Simulation summary

crystal	symmetry	case	functional	result
Ca2MnI6	-	neutral manganese antisite on the calcium site (Mn_Ca) in a sheet, 36-atom cell	r2SCAN+rVV10	net spin moment of the cell 25 μB; largest spin moment on one atom 4.665 μB
Ag1.267Cu0.733ZnSnS4	I-42m	random alloy	hybrid DFT (HSE06)	theoretical band gap 1.16 eV
RbAgAuBr6	P1, No. 1	-	r2SCAN+rVV10	electron mass (at 13° from [011]) 3.7 m_e; electron mass (at 16° from [01−1]) 5.8 m_e; electron mass (at 15° from a) 10 m_e
Cd4Te2SeS	I-42m, No. 121	fluorine on the selenium site (F_Se)	hybrid DFT (HSE06)	transition level above valence band (+1/0) 1.36 eV; transition level below conduction band (+1/0) 0.01 eV
Mg3RhCu2In3	P-62m, No. 189	-	DFT (r2SCAN)	width of hyperbolic range 0.00 eV; mean interband ε2 from 800 to 2500 nm 67
YWN3	P2_1/m, No. 11	-	DFT (r2SCAN)	electron effective mass 0.66 m_e
MoCoGe	Pnma, No. 62	(001) surface, 6.9 Å film	DFT-PBEsol	theoretical band gap 0.00 eV
CuMg9O10	C2/m, No. 12	-	DFT (r2SCAN)	density 3.94 g/cm³
Sc6YGaO12	R-3	-	DFT-PBEsol	static dielectric constant 15.9
Na2FeO4	Cmcm, No. 63	-	r2SCAN+U	Neel temperature 12 K; mean field temperature 19 K; Curie Weiss temperature -4.5 K; magnon bandwidth 7.8 meV; fastest magnon speed 2.1 km/s; slowest magnon speed 0.54 km/s
I41/amd CaCrO4(110) on Pnma SrCaSi(100)	-	-	r2SCAN+rVV10 with HSE06 band edges	valence offset (film less substrate) -2.73 eV; conduction offset (film less substrate) -0.01 eV
Ba3Pt2	P-3m1, No. 164	-	DFT (r2SCAN)	permittivity at 633 nm (ε1) 3.4; permittivity at 633 nm (ε2) 4.7
Cs3La3UTe8	R-3m	-	r2SCAN+rVV10	field gradient Vzz (Cs) -7.93 ×10²¹ V/m²; field gradient's asymmetry (Cs) 0.35; quadrupole coupling size (Cs) 0.658 MHz; highest NQR line (Cs) 0.139 MHz; field gradient Vzz (La) 3.06 ×10²¹ V/m²; field gradient's asymmetry (La) 0.10
BaAg6F12	R-3m, No. 166	(10-11) surface, terminated by a half-occupied layer of BaF2, with F beneath, from the bulk band edges	DFT (r2SCAN)	surface ionization energy 5.97 eV
RbPHS3	C2/m, No. 12	-	DFT (r2SCAN)	energy above hull 0.0 meV/atom; cohesive energy 3.25 eV/atom; density 2.49 g/cm³
LiTlSnSe2	C2/m	-	r2SCAN+rVV10	electron density of states mass 0.54 m_e; effective density of conduction states at 300 K 9.9e+18 per cm³; distance to the next conduction band 1.23 eV; hole mass 0.43 m_e; hole density of states mass 0.69 m_e; effective density of valence states at 300 K 1.4e+19 per cm³